Simulation summary

- GaGeF7 (Imma): a learned potential, harmonic, on a structure that the potential relaxed and DFT didn't lowest Γ-point optical phonon frequency from a machine-learned potential (negative if imaginary) 67 cm^-1, maximum phonon frequency at Γ from a machine-learned interatomic potential (no NAC) 799 cm^-1, minimum phonon frequency over cell-doubling q-points with a machine-learned interatomic potential (negative values denote imaginary frequencies) 29 cm^-1, frequency of the most unstable phonon mode with a machine-learned interatomic potential (negative, or 0 if all modes are stable) 0 cm^-1, phonon ω_max (MLIP) 828 cm^-1, ⟨ωph⟩ (ML potential) 340 cm^-1